Calculated properties

| Crystal | Symmetry | Theory | Result |
|---|---|---|---|
| Ca₂MnTaO₆ | P2₁/m | r2SCAN+U | second-order elastic constant C46 5.1 GPa |
| Li3NpS4 | P2/c | r2SCAN | second-order elastic constant C11 67.2 GPa; second-order elastic constant C12 24.6 GPa; second-order elastic constant C13 25.0 GPa; second-order elastic constant C22 70.7 GPa; second-order elastic constant C23 24.0 GPa; second-order elastic constant C33 84.6 GPa |
| CaZn₃F₈ | Cm | r2SCAN | second-order elastic constant C44 22.8 GPa; second-order elastic constant C55 23.6 GPa; second-order elastic constant C66 22.8 GPa; second-order elastic constant C15 4.1 GPa; second-order elastic constant C25 10.3 GPa; second-order elastic constant C35 3.3 GPa |
| Ba₃TaN₃Cl₂ | P6₃cm | r2SCAN | second-order elastic constant C11 104 GPa; second-order elastic constant C12 39.7 GPa; second-order elastic constant C13 34.0 GPa; second-order elastic constant C33 100 GPa; second-order elastic constant C44 25.3 GPa |
| Nd₂(C₃H₂O₆)₃·6H₂O | R32 | r2SCAN+rVV10 | second-order elastic constant C11 64.1 GPa; second-order elastic constant C12 39.9 GPa; second-order elastic constant C13 30.2 GPa; second-order elastic constant C33 42.7 GPa; second-order elastic constant C44 25.3 GPa; second-order elastic constant C14 -8.0 GPa |
| InMo3Te3 | P63/m | r2SCAN+rVV10 | second-order elastic constant C11 49.9 GPa; second-order elastic constant C12 21.2 GPa; second-order elastic constant C13 26.6 GPa; second-order elastic constant C33 199 GPa; second-order elastic constant C44 28.5 GPa |
| ordered Zr₀.₁₈₇₅Ti₀.₈₁₂₅ | Amm2 | r2SCAN | second-order elastic constant C11 171 GPa; second-order elastic constant C12 75.5 GPa; second-order elastic constant C13 81.7 GPa; second-order elastic constant C22 183 GPa; second-order elastic constant C23 74.5 GPa; second-order elastic constant C33 173 GPa |
| C₉H₂₅NOPbSi₂ | P-1 | r2SCAN+rVV10 | second-order elastic constant C11 13.1 GPa; second-order elastic constant C12 4.5 GPa; second-order elastic constant C13 5.7 GPa; second-order elastic constant C22 14.4 GPa; second-order elastic constant C23 6.8 GPa; second-order elastic constant C33 17.8 GPa |
| ScZrFeSi₂ | C2/m | r2SCAN | second-order elastic constant C11 228 GPa; second-order elastic constant C12 95.4 GPa; second-order elastic constant C13 50.2 GPa; second-order elastic constant C22 224 GPa; second-order elastic constant C23 76.1 GPa; second-order elastic constant C33 252 GPa |
| PdP₄ | P2₁/c | r2SCAN | second-order elastic constant C46 -7.9 GPa |
| Zr3NiRh2 | Cmmm | r2SCAN | second-order elastic constant C11 210 GPa; second-order elastic constant C12 137 GPa; second-order elastic constant C13 152 GPa; second-order elastic constant C22 201 GPa; second-order elastic constant C23 161 GPa; second-order elastic constant C33 177 GPa |
| PaOBr₃ | C2/m | r2SCAN+rVV10 | second-order elastic constant C11 24.6 GPa; second-order elastic constant C12 6.0 GPa; second-order elastic constant C13 9.8 GPa; second-order elastic constant C22 98.0 GPa; second-order elastic constant C23 10.3 GPa; second-order elastic constant C33 27.7 GPa |
| BaSrGeS₄ | P2₁/m | r2SCAN+rVV10 | second-order elastic constant C46 -3.7 GPa |
| Y₂RuRhZn | Imm2 | r2SCAN | second-order elastic constant C44 20.8 GPa; second-order elastic constant C55 35.5 GPa; second-order elastic constant C66 43.6 GPa |
| CaY₂Se₂S₂ | P2/m | r2SCAN+rVV10 | second-order elastic constant C44 32.7 GPa; second-order elastic constant C55 35.7 GPa; second-order elastic constant C66 39.3 GPa; second-order elastic constant C15 -12.0 GPa; second-order elastic constant C25 7.9 GPa; second-order elastic constant C35 -5.1 GPa |
| Ba₂In₃Sn | Cm | r2SCAN | second-order elastic constant C44 25.7 GPa; second-order elastic constant C55 15.3 GPa; second-order elastic constant C66 21.6 GPa; second-order elastic constant C15 -7.2 GPa; second-order elastic constant C25 8.0 GPa; second-order elastic constant C35 -7.0 GPa |